{"compound": "βI-lithium cobalt orthosilicate", "system": "(100) face, terminated by LiCoO2 over SiO", "method": "r2SCAN+U", "calculated E_g(surface) [eV]": 3.02}